Simulation summary

[r2SCAN] Sc2SbSe in R-3m: mean Bader basin volume (Sc) = 11.9 Å³, mean Bader basin volume (Sb) = 36.7 Å³, mean Bader basin volume (Se) = 30.9 Å³
[r2SCAN] Y3NiPt8 in Cm: mean Bader basin volume (Y) = 14.4 Å³, mean Bader basin volume (Ni) = 14.9 Å³, mean Bader basin volume (Pt) = 19.9 Å³
[r²SCAN+U] Ruddlesden-Popper Sr3Cr2O7: mean Bader basin volume (Sr) = 15.6 Å³, mean Bader basin volume (Cr) = 6.6 Å³, mean Bader basin volume (O) = 12.4 Å³
[r²SCAN+U+rVV10] RbCrVI6 in P312: mean Bader basin volume (Rb) = 30.2 Å³, mean Bader basin volume (Cr) = 11.8 Å³, mean Bader basin volume (V) = 13.1 Å³, mean Bader basin volume (I) = 47.5 Å³
[r2SCAN] YPdGa2Al in I-4m2: mean Bader basin volume (Y) = 16.2 Å³, mean Bader basin volume (Pd) = 22.2 Å³, mean Bader basin volume (Ga) = 21.3 Å³, mean Bader basin volume (Al) = 9.5 Å³
[r²SCAN+U] Ce3(BO3)2Cl3 in P63/m: mean Bader basin volume (Ce) = 17.8 Å³, mean Bader basin volume (B) = 1.5 Å³, mean Bader basin volume (O) = 13.3 Å³, mean Bader basin volume (Cl) = 26.3 Å³
[r²SCAN+rVV10] C12H19N3O2 in P-1: mean Bader basin volume (C) = 7.7 Å³, mean Bader basin volume (H) = 6.4 Å³, mean Bader basin volume (O) = 17.8 Å³, mean Bader basin volume (N) = 13.5 Å³
[r2SCAN] LaFeCoC2 in I-4m2: mean Bader basin volume (La) = 19.6 Å³, mean Bader basin volume (Fe) = 9.1 Å³, mean Bader basin volume (Co) = 9.4 Å³, mean Bader basin volume (C) = 11.3 Å³
[r2SCAN] Ti in Fmmm: mean Bader basin volume (Ti) = 17.6 Å³
[r2SCAN] MoZn6 in Fm-3m: mean Bader basin volume (Mo) = 17.0 Å³, mean Bader basin volume (Zn) = 15.6 Å³
[r²SCAN+rVV10] InZrSe2 in C2/m: mean Bader basin volume (In) = 31.5 Å³, mean Bader basin volume (Zr) = 13.5 Å³, mean Bader basin volume (Se) = 29.6 Å³
[r²SCAN+rVV10] Tl2PoBr6 in P21/c: mean Bader basin volume (Tl) = 31.9 Å³, mean Bader basin volume (Po) = 20.5 Å³, mean Bader basin volume (Br) = 36.3 Å³
[r²SCAN+U] FeHf2F11 in Ibam: mean Bader basin volume (Fe) = 7.7 Å³, mean Bader basin volume (Hf) = 9.7 Å³, mean Bader basin volume (F) = 14.1 Å³
[r²SCAN+rVV10] NaLiPaCl6 in P-31c: mean Bader basin volume (Na) = 9.4 Å³, mean Bader basin volume (Li) = 3.7 Å³, mean Bader basin volume (Pa) = 19.5 Å³, mean Bader basin volume (Cl) = 32.9 Å³
[r2SCAN] CoInZrS3 in Cmcm: mean Bader basin volume (Co) = 12.3 Å³, mean Bader basin volume (In) = 25.8 Å³, mean Bader basin volume (Zr) = 12.5 Å³, mean Bader basin volume (S) = 25.1 Å³
[r2SCAN] LaGaN in Cmcm: mean Bader basin volume (La) = 20.6 Å³, mean Bader basin volume (Ga) = 18.6 Å³, mean Bader basin volume (N) = 15.5 Å³
[r2SCAN] MgIrNbO6 in P42nm: mean Bader basin volume (Mg) = 4.7 Å³, mean Bader basin volume (Ir) = 11.2 Å³, mean Bader basin volume (Nb) = 9.0 Å³, mean Bader basin volume (O) = 12.5 Å³
[r2SCAN] κ-phase Hf9W4Co: mean Bader basin volume (Hf) = 17.7 Å³, mean Bader basin volume (W) = 23.3 Å³, mean Bader basin volume (Co) = 21.8 Å³
[r2SCAN] KLi3Pa4S12 in Im-3: mean Bader basin volume (K) = 20.6 Å³, mean Bader basin volume (Li) = 4.4 Å³, mean Bader basin volume (Pa) = 18.8 Å³, mean Bader basin volume (S) = 31.5 Å³
[r2SCAN] Ho2RuB6 in Pbam: mean Bader basin volume (Ho) = 13.1 Å³, mean Bader basin volume (Ru) = 14.6 Å³, mean Bader basin volume (B) = 9.0 Å³
[r2SCAN] V4CuGaC2 in P-6m2: mean Bader basin volume (V) = 9.4 Å³, mean Bader basin volume (Cu) = 16.3 Å³, mean Bader basin volume (Ga) = 17.6 Å³, mean Bader basin volume (C) = 10.3 Å³
[r2SCAN] Sc2MgCo5B2 in P4/mbm: mean Bader basin volume (Sc) = 9.8 Å³, mean Bader basin volume (Mg) = 5.2 Å³, mean Bader basin volume (Co) = 14.8 Å³, mean Bader basin volume (B) = 8.4 Å³
[r2SCAN] BaPd3Sb in Imma: mean Bader basin volume (Ba) = 27.5 Å³, mean Bader basin volume (Pd) = 22.5 Å³, mean Bader basin volume (Sb) = 25.3 Å³
[r2SCAN] Zr2N2S in P-3m1: mean Bader basin volume (Zr) = 11.3 Å³, mean Bader basin volume (N) = 13.3 Å³, mean Bader basin volume (S) = 23.6 Å³
[r2SCAN] Ba3In2O5Te in P4/mmm: mean Bader basin volume (Ba) = 24.5 Å³, mean Bader basin volume (In) = 12.9 Å³, mean Bader basin volume (O) = 14.7 Å³, mean Bader basin volume (Te) = 45.1 Å³
[r2SCAN] Pd7AuGe2 in I4/mmm: mean Bader basin volume (Pd) = 16.8 Å³, mean Bader basin volume (Au) = 18.0 Å³, mean Bader basin volume (Ge) = 12.5 Å³
[r2SCAN] Na2LiPt2O6 in C2/m: mean Bader basin volume (Na) = 8.1 Å³, mean Bader basin volume (Li) = 3.0 Å³, mean Bader basin volume (Pt) = 12.5 Å³, mean Bader basin volume (O) = 14.0 Å³
[r2SCAN] Ca3Pd8Sb in R3m: mean Bader basin volume (Ca) = 13.3 Å³, mean Bader basin volume (Pd) = 20.1 Å³, mean Bader basin volume (Sb) = 24.9 Å³
[r²SCAN+rVV10] RbPaI6 in C2/m: mean Bader basin volume (Rb) = 33.1 Å³, mean Bader basin volume (Pa) = 20.7 Å³, mean Bader basin volume (I) = 53.2 Å³
[r2SCAN] Ag4Au4Al in I4/mmm: mean Bader basin volume (Ag) = 16.1 Å³, mean Bader basin volume (Au) = 20.4 Å³, mean Bader basin volume (Al) = 8.1 Å³
[r2SCAN] Pd14SnSb in P4/mmm: mean Bader basin volume (Pd) = 15.5 Å³, mean Bader basin volume (Sn) = 14.9 Å³, mean Bader basin volume (Sb) = 16.3 Å³
[r2SCAN] CuSnSbO6 in P42nm: mean Bader basin volume (Cu) = 7.7 Å³, mean Bader basin volume (Sn) = 9.7 Å³, mean Bader basin volume (Sb) = 9.0 Å³, mean Bader basin volume (O) = 12.3 Å³